Simulation summary

crystal, symmetry, system, method, remark, result
La3ScO6, R-3, holes, r²SCAN with spin–orbit coupling, "The holes are so heavy that they may hop rather than move in bands, which the calculation assumes", maximum PF/τ at 300 K 7.6 ×10¹⁰ W/(m K² s); maximum PF/τ at 600 K 8.5 ×10¹⁰ W/(m K² s); maximum PF/τ at 900 K 8.5 ×10¹⁰ W/(m K² s)
Nb2C, P-3m1, electrons, r²SCAN with spin–orbit coupling, "The undoped crystal's own electrons and holes change the coefficient by 10 μV/K or more up to 10²¹ per cm³ at 300 K, up to 10²¹ at 600 K and up to 10²¹ at 900 K, and the second set's often at heavier doping and lower temperature too. Those values hang on the overlap, and on giving electrons and holes the same relaxation time. r2SCAN can close a real gap. HSE06 gives these bands no gap", maximum PF/τ at 300 K 13 ×10¹⁰ W/(m K² s); maximum PF/τ at 600 K 38 ×10¹⁰ W/(m K² s); maximum PF/τ at 900 K 54 ×10¹⁰ W/(m K² s)
monoclinic Cu2HgSnTeS3, Cm, p-type conduction, r²SCAN with spin–orbit coupling, "The undoped crystal's own electrons and holes change the coefficient by 10 μV/K or more up to 10¹⁹ per cm³ at 300 K, up to 10²⁰ at 600 K and up to 10²⁰ at 900 K, and the second set's often at heavier doping and lower temperature too. Those values, of which some even have their sign reversed, hang on the gap, and on giving electrons and holes the same relaxation time. r2SCAN usually makes a gap too narrow. HSE06 gives these bands a gap of 0.51 eV", maximum PF/τ at 300 K with a Seebeck coefficient of at least 100 μV/K in magnitude 12 ×10¹⁰ W/(m K² s)
orthorhombic SiTe, Cmc21, n-type carriers, HSE06 with spin–orbit coupling, -, maximum PF/τ at 600 K with a Seebeck coefficient of at least 100 μV/K in magnitude 16 ×10¹⁰ W/(m K² s); maximum PF/τ at 900 K with a Seebeck coefficient of at least 100 μV/K in magnitude 28 ×10¹⁰ W/(m K² s)